Calculated properties

With B3LYP, we obtain for a neutral F vacancy defect (Vac_{F}) (site 3 of 3) in KFeAgF6 (C2) (27-site supercell) (remark: doubtful: the cells may be in different spin or electronic states, so their differences needn't come from the stated change) a calculated largest E_g near the Fermi energy of 2.022 eV, a calculated highest occupied to lowest unoccupied eigenvalue gap of 2.022 eV and a total spin magnetic moment of the cell of 15 μ_B. Calculations on MgCdTe2 (Pmn21) with r2SCAN meta-GGA yield a calculated largest E_g near the Fermi energy of 1.997 eV and a calculated highest occupied to lowest unoccupied eigenvalue gap of 1.997 eV. Calculations on Pb7S3Se4 (Cm) with HSE06 hybrid DFT yield a calculated largest E_g near the Fermi energy of 0.798 eV and a calculated highest occupied to lowest unoccupied eigenvalue gap of 0.798 eV. Calculations on a substitutional Zn impurity at the Ga site (Zn_{Ga}) in GaAl2B2N5 (Imm2) (substitution level 1/5) with mTASK yield a calculated largest E_g near the Fermi energy of 3.431 eV and a calculated highest occupied to lowest unoccupied eigenvalue gap of 0.412 eV.